First-principles data

## orthorhombic MnB4 in Immm, No. 71
r²SCAN results
elastic constant C11: 553 GPa
elastic constant C12: 112 GPa
elastic constant C13: 85.7 GPa
elastic constant C22: 576 GPa
elastic constant C23: 49.2 GPa
elastic constant C33: 1006 GPa

## monoclinic CaMgF4 in C2/c, No. 15
r²SCAN results
elastic constant C44: 43.6 GPa
elastic constant C55: 50.9 GPa
elastic constant C66: 36.0 GPa
elastic constant C15: -1.4 GPa
elastic constant C25: -1.8 GPa
elastic constant C35: -6.1 GPa

## triclinic Sm(NO3)3·6H2O in P-1, No. 2
r2SCAN+rVV10 results
elastic constant C45: 1.3 GPa
elastic constant C46: 1.2 GPa
elastic constant C56: 0.5 GPa

## triclinic C24H22Cl2CoN6O2 in P-1, No. 2
r2SCAN+rVV10 results
elastic constant C44: 11.1 GPa
elastic constant C55: 10.2 GPa
elastic constant C66: 7.0 GPa
elastic constant C14: -4.5 GPa
elastic constant C15: 1.3 GPa
elastic constant C16: -0.6 GPa

## monoclinic PrB3O6 in C2/c, No. 15
r²SCAN results
elastic constant C11: 192 GPa
elastic constant C12: 83.8 GPa
elastic constant C13: 112 GPa
elastic constant C22: 255 GPa
elastic constant C23: 116 GPa
elastic constant C33: 221 GPa

## TaFeIrAl in F-43m
r²SCAN results
elastic constant C11: 311 GPa
elastic constant C12: 183 GPa
elastic constant C44: 129 GPa

## trigonal Na14Mn2O9 in P-3, No. 147
r2SCAN+U results
elastic constant C15: -3.0 GPa

## orthorhombic C7H14INaO6 in C2221, No. 20
r2SCAN+rVV10 results
elastic constant C11: 26.6 GPa
elastic constant C12: 13.0 GPa
elastic constant C13: 10.0 GPa
elastic constant C22: 24.7 GPa
elastic constant C23: 12.7 GPa
elastic constant C33: 11.6 GPa

## tetragonal Hf2Pt3Zn in P4mm, No. 99
r²SCAN results
elastic constant C11: 235 GPa
elastic constant C12: 171 GPa
elastic constant C13: 128 GPa
elastic constant C33: 335 GPa
elastic constant C44: 63.0 GPa
elastic constant C66: 123 GPa

## monoclinic Ag3SnP7 in P21/m, No. 11
r²SCAN results
elastic constant C46: -11.5 GPa

## hexagonal Sc4SiC2Bi in P-6m2, No. 187
r²SCAN results
elastic constant C11: 201 GPa
elastic constant C12: 66.6 GPa
elastic constant C13: 48.8 GPa
elastic constant C33: 195 GPa
elastic constant C44: 55.9 GPa

## trigonal MnTe2 in P-3m1, No. 164
r2SCAN+rVV10 results
elastic constant C11: 74.4 GPa
elastic constant C12: 23.8 GPa
elastic constant C13: 25.0 GPa
elastic constant C33: 39.8 GPa
elastic constant C44: 10.4 GPa
elastic constant C14: -7.0 GPa

## Zr8C3N2 in C2/m
r²SCAN results
elastic constant C11: 332 GPa
elastic constant C12: 85.4 GPa
elastic constant C13: 80.5 GPa
elastic constant C22: 327 GPa
elastic constant C23: 79.7 GPa
elastic constant C33: 302 GPa

## trigonal CaPdF6 in P-31c, No. 163
r²SCAN results
elastic constant C11: 35.8 GPa
elastic constant C12: 13.5 GPa
elastic constant C13: 21.5 GPa
elastic constant C33: 58.9 GPa
elastic constant C44: 27.0 GPa
elastic constant C15: -10.2 GPa

## ScNi5P2 in Immm
r²SCAN results
elastic constant C11: 274 GPa
elastic constant C12: 112 GPa
elastic constant C13: 141 GPa
elastic constant C22: 386 GPa
elastic constant C23: 116 GPa
elastic constant C33: 290 GPa

## monoclinic C11H17NO in C2, No. 5
r2SCAN+rVV10 results
elastic constant C11: 17.8 GPa
elastic constant C12: 4.9 GPa
elastic constant C13: 7.7 GPa
elastic constant C22: 16.1 GPa
elastic constant C23: 7.3 GPa
elastic constant C33: 16.7 GPa

## orthorhombic NiPdB in Fdd2, No. 43
r²SCAN results
elastic constant C11: 329 GPa
elastic constant C12: 163 GPa
elastic constant C13: 210 GPa
elastic constant C22: 305 GPa
elastic constant C23: 123 GPa
elastic constant C33: 316 GPa

## triclinic C12H10ClFN2O2 in P-1, No. 2
r2SCAN+rVV10 results
elastic constant C24: -0.1 GPa
elastic constant C25: 1.3 GPa
elastic constant C26: 1.3 GPa
elastic constant C34: -7.9 GPa
elastic constant C35: 2.8 GPa
elastic constant C36: 2.1 GPa

## monoclinic TiIr2 in C2/m, No. 12
r²SCAN results
elastic constant C46: 22.3 GPa

## AgRhTeO6 in P-31c
r²SCAN results
elastic constant C11: 240 GPa
elastic constant C12: 126 GPa
elastic constant C13: 45.7 GPa
elastic constant C33: 84.2 GPa
elastic constant C44: 7.0 GPa
elastic constant C15: -10.3 GPa

## orthorhombic Ca3Mg5 in Cmmm, No. 65
r²SCAN results
elastic constant C11: 34.3 GPa
elastic constant C12: 25.8 GPa
elastic constant C13: 25.1 GPa
elastic constant C22: 56.1 GPa
elastic constant C23: 1.5 GPa
elastic constant C33: 59.8 GPa

## tetragonal Y2RhIr3Si4 in P-4m2, No. 115
r²SCAN results
elastic constant C11: 322 GPa
elastic constant C12: 144 GPa
elastic constant C13: 102 GPa
elastic constant C33: 303 GPa
elastic constant C44: 106 GPa
elastic constant C66: 150 GPa

## Na2Co(SO4)2·4H2O in P21/c
r2SCAN+U results
elastic constant C46: -3.2 GPa

## gamma-BaAlF5
r²SCAN results
elastic constant C46: 3.6 GPa

## tetragonal SrCa2GaN in P4/mmm, No. 123
r2SCAN+rVV10 results
elastic constant C11: 105 GPa
elastic constant C12: 31.4 GPa
elastic constant C13: 22.8 GPa
elastic constant C33: 93.0 GPa
elastic constant C44: 31.0 GPa
elastic constant C66: 41.6 GPa

## orthorhombic Ta2Ni3S8 in Pbam, No. 55
r²SCAN results
elastic constant C44: 21.8 GPa
elastic constant C55: 25.8 GPa
elastic constant C66: 38.7 GPa

## monoclinic CoN2Se2 in C2/m, No. 12
r2SCAN+rVV10 results
remark: elastically unstable
elastic constant C44: -0.6 GPa
elastic constant C55: 4.9 GPa
elastic constant C66: 22.8 GPa
elastic constant C15: 1.8 GPa
elastic constant C25: -0.6 GPa
elastic constant C35: -1.6 GPa

## monoclinic Nb2(PO4)3 in C2/c, No. 15
r²SCAN results
elastic constant C44: 42.1 GPa
elastic constant C55: 42.0 GPa
elastic constant C66: 52.3 GPa
elastic constant C15: 21.3 GPa
elastic constant C25: 0.2 GPa
elastic constant C35: 5.4 GPa

## orthorhombic W4Mo4Cr in Fmmm, No. 69
r²SCAN results
elastic constant C11: 467 GPa
elastic constant C12: 181 GPa
elastic constant C13: 221 GPa
elastic constant C22: 513 GPa
elastic constant C23: 179 GPa
elastic constant C33: 471 GPa

## Mo2FeB2 in Immm
r²SCAN results
elastic constant C44: 154 GPa
elastic constant C55: 242 GPa
elastic constant C66: 221 GPa

## rhombohedral Bi2ZnFeO6 in R3, No. 146
r2SCAN+U results
elastic constant C11: 227 GPa
elastic constant C12: 128 GPa
elastic constant C13: 66.9 GPa
elastic constant C33: 143 GPa
elastic constant C44: 42.4 GPa
elastic constant C14: 12.3 GPa

## monoclinic Al4(P2S6)3 in C2, No. 5
r2SCAN+rVV10 results
elastic constant C46: -1.8 GPa